First-principles data

copper scandium oxide (CuScO2) (space group C2/m) / PET-MAD-S 1.6 (machine-learned potential) / κl,avg (300 K): 30.02 W m⁻¹ K⁻¹ / directionally averaged lattice thermal conductivity at room temperature without isotope scattering: 30.66 W m⁻¹ K⁻¹
La2Pd6Ge (space group C2/m) / r2SCAN / elastic stiffness C46: -4.4 GPa
NiTeS (space group Pmn21) / r2SCAN / calculated E_gap: 0.1 eV
P63/mcm Sc5Ge3(0001) on P63/mmc Os(0001) / r²SCAN+rVV10 / interface separation energy: 3.84 J m-2 / shortest nearest-neighbor distance across the interface: 2.49 Å / work function difference (Sc5Ge3 minus Os): -1.22 eV
Cu3MgScSe4 (space group P-43m) / r2SCAN / static dielectric constant ε0: 9
Ca2Pd4SnGe3 (space group C222) / r2SCAN / cell parameter a: 6.067 Å / unit cell dimension b: 6.075 Å / c-axis length: 10.61 Å
amorphous Zr0.9P0.1O2.05 on Ge / r²SCAN with hybrid band edges (remark: a learned potential made the glass; this method failed its lab check) / conduction band offset Ec(Zr0.9P0.1O2.05) − Ec(Ge): 2.215 eV / valence band offset Ev(Ge) − Ev(Zr0.9P0.1O2.05): 2.963 eV
La2Co2Rh3B4 (space group Fmmm) / r2SCAN / 5d-projected electron count per La site in the occupied bands: 2.1 / occupied La 5d band centre relative to EF: -3.31 eV / 4f-projected electron count per La site in the occupied bands: 0.2 / occupied La 4f band centre relative to EF: -2.28 eV / 3d-projected electron count per Co site in the occupied bands: 7.8 / occupied Co 3d band centre relative to EF: -2.45 eV
Au2SnSb (space group R-3m), (11-20) plane strained biaxially by +1.5%, remaining dimensions unchanged / HSE12s / electronic DOS in a window of about ±0.2 eV centered on the Fermi energy: 0.401 states/eV per atom / avg. Fermi velocity vF: 10.84 10⁵ m/s / E_strain: 5.400 meV per atom / average of the two in-plane principal stresses (tension taken as positive): 2.347 GPa
YRuB (space group P-6m2) / r2SCAN / EFG Vzz (Y): -7.98 ×10²¹ V/m² / asymmetry parameter η of the Y EFG tensor: 0.00 / EFG Vzz (Ru): -1.26 ×10²¹ V/m² / asymmetry parameter η of the Ru EFG tensor: 0.00 / magnitude of the Ru quadrupole coupling constant: 14.0 MHz / frequency of the uppermost Ru NQR line: 4.20 MHz
MnInAlS4 (space group I-4) / r²SCAN and HSE06 / maximum polar LO phonon wavenumber: 464 cm⁻¹
SrScAg5 (space group I-4m2) / HSE06 / lowest q = 0 optical phonon frequency ν_opt (minus sign if imaginary): 50.56 cm⁻¹